Computed values

Task: estimate the r2SCAN result for Mg4SSe3 [Pm-3m] (+0.8% uniaxial strain along [110]).
Answer: lowest q = 0 optical phonon frequency ν_opt (minus sign if imaginary) 76.57 cm^-1

Task: estimate the r2SCAN result for SrCuSi [I41md].
Answer: lowest q = 0 optical phonon frequency ν_opt (minus sign if imaginary) 102.8 cm^-1